Crystal, Space group, Case, Theory, Result
Ba4P2S, "I-42d, no. 122", -, DFT-HSE06, calculated band gap 1.90 eV
Y7Au2S2, "Imm2, no. 44", -, DFT-r2SCAN, hydrostatic bulk modulus 66.3 GPa
Sr2Cu3O4Cl2, "I4/mmm, no. 139", T = 600 K, DFT-r2SCAN, median speed (heat carriers along the worst direction) 1.5 km/s; median lifetime (heat carriers along the worst direction) 8.1 ps
CdZn2WAs4, "I-42m, no. 121", same cell size and shape as MgZn2WAs4, MACE-MPA-0 (machine-learned potential), lowest optical phonon at the zone centre (negative if imaginary) 32.62 cm⁻¹
ScZr4N4, "I4/m, no. 87", -, "phonons alone in r2SCAN, at 300 K", "mean free path of electrons at 300 K in r2SCAN, with any correction for spin-orbit coupling 5.0 nm; phonon-limited resistivity at 300 K 34.95 μΩ cm"
HfO2(111) (baddeleyite structure)–Tl(0001) interface, -, -, r2SCAN+rVV10 with HSE06 band edges, electron barrier 1.26 eV
Cs2Co2PaO6, "P2_1/m, no. 11", -, r2SCAN+U, energy of formation -2.20 eV/atom
C9H12N4O4S, "P-1, no. 2", -, r2SCAN+rVV10, mean electron mass 6.90 m_e
Nb2V, I4/mmm, -, DFT-r2SCAN, net moment 0.00 μB/atom
CsErCdTe3, "Cmcm, no. 63", -, r2SCAN+rVV10 shifted to the HSE06 gap, refractive index at 589 nm (along a) 2.88; refractive index at 589 nm (along b) 2.63; refractive index at 589 nm (along c) 2.88
cubic MgO(100)/cubic InAs(110) stack, -, -, r2SCAN+rVV10 with HSE06 band edges, valence offset (film less substrate) -1.42 eV; conduction offset (film less substrate) 4.98 eV
CeRh2, "Fd-3m, no. 227", -, DFT-r2SCAN, "electrons per atom (filled shells, Ce 5d) 2.3; band centre from the Fermi level (filled shells, Ce 5d) -2.78 eV; electrons per atom (filled shells, Ce 4f) 1.2; band centre from the Fermi level (filled shells, Ce 4f) -0.64 eV; electrons per atom (filled shells, Rh 4d) 8.2; band centre from the Fermi level (filled shells, Rh 4d) -2.61 eV"